Q: What does DFT (r2SCAN) give for the (11-20) face of hexagonal Al5 C3 N1 (space group P6_3mc) (outermost layer Al5 C3 N1, subsurface Al5 C3 N1)?
A: The surface energy γ is 1.85 J/m².

Q: What does DFT (r2SCAN) give for monoclinic As1 C8 Nb15 (space group Cm)?
A: The calculated bandgap energy is 0.00 eV.

Q: What does hybrid DFT (HSE06) give for tetragonal Bi1 Li3 O4 (space group I4/mmm)?
A: The calculated direct gap E_g,dir is 2.696 eV.

Q: What does optB88-vdW give for Na6Si2O7 (space group P2/c) (remark: doubtful)?
A: The m_h* (harmonic average over directions) is 6.707 m0.

Task: estimate the r2SCAN+rVV10 result for RbPdTe (space group C2/m).
Answer: palladium 4d density of states at the Fermi energy per eV per palladium atom 0.35, tellurium 5s density of states at the Fermi energy per eV per tellurium atom 0.016 and tellurium 5p density of states at the Fermi energy per eV per tellurium atom 0.48

Q: What does hybrid DFT (HSE06) give for triclinic C5H7N3O2 (space group P-1)?
A: The calculated bandgap energy is 5.17 eV.

Q: What does DFT (r2SCAN) give for a neutral platinum-on-manganese antisite in orthorhombic Mn2 Ni5 Pt1 (space group Pbam) (32-atom simulation cell, with respect to the elemental phases)?
A: The energy of formation is 0.93 eV.

Q: What does hybrid DFT (HSE06) give for rhombohedral Cr3 Ga1 Te8 Zn2 (space group R-3m)?
A: The calculated bandgap energy is 0.09 eV.

Q: What does hybrid DFT (HSE06) give for trigonal Si1 Te3 Y1 (space group P-31m)?
A: The ε_∞ is 7.49, the n is 2.74, the birefringence is 0.472, the electronic zero-frequency reflectivity R(0) is 0.216 and the electronic polarizability is 27.1 Å³ per formula unit.

Task: estimate the r2SCAN with HSE06 band edges result for Mn on Si's site in Si5O(PO4)6 (space group R-3) (site 6c at 0 0 0.43) (remark: further charges may be stable).
Answer: PL FWHM (300 K, hole capture, initial charge -2) 0.86 eV

Task: estimate the r2SCAN+rVV10 shifted to the HSE06 gap result for monoclinic Ag2 Au1 Cs1 S2 (space group C2/m).
Answer: refractive index extrapolated to infinite wavelength 2.31, ε_∞ 5.34, optical constant n at 589 nm 2.48, long-wavelength birefringence 0.222, 589 nm birefringence 0.320 and V_d 9.1

Task: estimate the PBEsol+DMFT at 600 K, paramagnetic result for Sr5V6O18 (space group C2/m) (double counting: following, bands: pbesol, kelvin: 600).
Answer: PM-state E_gap (DMFT) 0.0 eV, DMFT mass enhancement 1.41, linear specific-heat coefficient γ (DMFT, per f.u.) 29.6 mJ/(mol K²), maximum persistent local magnetic moment along one axis in the paramagnetic state (DMFT) 0.25 Bohr magnetons and largest unscreened (instantaneous) local moment along one axis within DMFT 1.53 Bohr magnetons